First-principles data

r2SCAN gives Cu3Au-type PdAu3 a cell volume (4 atoms) of 67.28 Å³.
PET-OMat-S (machine-learned potential) predicts that HgZnS2 [R3m] has a cell volume (hexagonal axes) of 281.0 Å³ and a number of formula units Z of 3.
PBEsol predicts that tetragonal KRb3Cl8F4 [I4/mmm] has a cell volume of 828.1 Å³ and a number of atoms in the cell of 32.
r2SCAN+D3(BJ) predicts that rhombohedral BaTaN2 [R-3m] has a cell volume (hexagonal axes, Z = 3) of 171.4 Å³.
PBEsol gives tetragonal Al4P2BiSb [P-4m2] a cell volume (8 atoms) of 200.1 Å³.
MACE-MPA-0 (machine-learned potential) gives LaPdGeO [P4/nmm] (remark: doubtful: it relaxed to a cell whose proportions differ from the given one's by over 8%) a cell volume of 143.2 Å³ and a number of atoms in the cell of 8.
vdW-DF-cx predicts that KTlZn2P2 [P-3m1] has a cell volume of 142.4 Å³ and a number of formula units Z of 1.
HSE06 gives orthorhombic BaScAlO4 [Imma] a cell volume of 380.3 Å³ and a number of formula units Z of 4.
PBE gives orthorhombic Tl2AuNiBi2 [Pna21] a cell volume (Z = 4) of 634.6 Å³.
HSE06 gives YNi4Ge [Cmmm] a cell volume (Z = 2) of 165.2 Å³.
HISS gives HfNbMoN3 [P312] a cell volume (12 atoms) of 127.7 Å³.
r2SCAN predicts that monoclinic LuHfTaO6 [Cc] has a cell volume (36 atoms) of 419.8 Å³ and a volume per atom of 11.66 Å³.
AM05 predicts that cubic CaZrO3 [Pm-3m] has a cell volume (Z = 1) of 69.32 Å³.
MACE-MPA-0 (machine-learned potential) gives tetragonal MgCdTe2 [I-42d] a cell volume of 570.8 Å³ and a number of formula units Z of 4.
r2SCAN+rVV10 gives Li2PbGeTe4 [Cm] a cell volume (16 atoms) of 481.0 Å³.
r2SCAN gives Ba3Ni2Zn4 [C2/m] a cell volume of 453.8 Å³ and a number of atoms in the cell of 18.
PBE gives orthorhombic tridymite (SiO2) [C2221] a cell volume of 375.4 Å³ and a number of formula units Z of 8.
r2SCAN gives trigonal Li2BaS2 [P-3m1] a cell volume (Z = 1) of 113.8 Å³.
PET-OMat-S (machine-learned potential) gives Mo4Ag [Fmmm] a cell volume of 322.9 Å³ and a number of formula units Z of 4.
PET-MAD-S 1.6 (machine-learned potential) predicts that hexagonal MgReN2 [P63/mmc] has a cell volume (Z = 2) of 75.78 Å³.
OFR2 gives AgAl5 [P-3m1] a cell volume of 96.09 Å³ and a number of atoms in the cell of 6.
r2SCAN gives Cu6TaVSe8 [P-4m2] a cell volume (Z = 1) of 355.9 Å³.
HSE06 predicts that orthorhombic SiS2 [C2221] has a cell volume (24 atoms) of 580.5 Å³ and a volume per atom of 24.19 Å³.
r2SCAN gives trigonal BaIn2Ge2 [P-3m1] a cell volume (5 atoms) of 142.6 Å³ and a volume per atom of 28.51 Å³.
PBEsol predicts that orthorhombic CrMo2WPt4Pd4 [Pmm2] has a cell volume (12 atoms) of 174.1 Å³.
HSE06+D3(BJ) predicts that ZrPt2S2Se4 [P3m1] has a cell volume of 180.0 Å³, a number of atoms in the cell of 9 and a volume per atom of 20.00 Å³.
PBE gives rhombohedral NaPd2O3 [R-3m] a cell volume (hexagonal axes) of 549.3 Å³, a number of atoms in the cell of 36 and a volume per atom of 15.26 Å³.
r2SCAN gives cubic Rh3SnH [Pm-3m] a cell volume of 62.45 Å³ and a number of formula units Z of 1.
PET-MAD-S 1.6 (machine-learned potential) predicts that tetragonal WMo8 [I4/mmm] has a cell volume of 285.1 Å³ and a number of atoms in the cell of 18.
PBE gives InCu2Sb [P-6m2] a cell volume (Z = 1) of 77.44 Å³.
PBEsol gives tetragonal CoAuSn4 [P4/mmm] a cell volume of 130.9 Å³ and a number of formula units Z of 1.
r2SCAN+rVV10 predicts that Mg2ZnSeS2 [Cmc21] has a cell volume (24 atoms) of 540.7 Å³ and a volume per atom of 22.53 Å³.